DFT results

HfTaC₂ [R3̄m, no. 166] | r2SCAN meta-GGA | net magnetization: 0.00 μB per atom
Cu₆MnTaSe₈ [F4̄3m, no. 216] | r2SCAN meta-GGA | net magnetization: 0.00 μB per atom
Ba₄AuTe₃ [Pmmm, no. 47] | r2SCAN+rVV10 | net magnetization: 0.10 μB per atom
RhPt5 [P4/mmm] | r2SCAN meta-GGA | net magnetization: 0.00 μB per atom
PuNH [F4̄3m, no. 216] | r2SCAN meta-GGA | net magnetization: 1.33 μB per atom
NiRh₂Pd [P4/mmm, no. 123] | r2SCAN meta-GGA | net magnetization: 0.83 μB per atom
Mn₃Fe₃(PO₄)₄ [P2₁, no. 4] | r2SCAN+U | net magnetization: 0.04 μB per atom
Tl₂Pu₂TeSe₆ [C2/m, no. 12] | r2SCAN+rVV10 | net magnetization: 0.91 μB per atom
Ag3IrCl8 [C222] | r2SCAN+rVV10 | net magnetization: 0.00 μB per atom
LiBeN [P6₃/mmc, no. 194] | HSE06+D3 | net magnetization: 0.00 μB per atom
BaCoNpO₅ [C2/c, no. 15] | r2SCAN+U | net magnetization: 0.50 μB per atom
Co₂B (dicobalt boride) [I4/mcm, no. 140], biaxially strained by +1.6% in the (001) plane, cell otherwise fixed | optB88-vdW | net magnetization: 0.64 μB per atom [experiment: unstrained Co2B (I4/mcm): saturation moment per atom = 0.507 μB (printed per 3d atom)]